Formula  Space group  Theory  Result
V3ZnO6  Cmmm  PBE+U  unit cell volume 223.6 Å³; number of formula units Z 2; volume per atom 11.18 Å³
Ti2TcO6  P2_1/c  r2SCAN+U  unit cell volume 189.7 Å³; number of formula units Z 2; volume per atom 10.54 Å³
Ba2ZrPbO6  P4/mmm  MACE-MPA-0 (machine-learned potential)  unit cell volume 159.3 Å³; number of formula units Z 1; volume per atom 15.93 Å³
C7H5NO5  P-1  PET-OMat-S+D3(BJ) (machine-learned potential)  unit cell volume (Z = 2) 353.3 Å³; volume per atom 9.815 Å³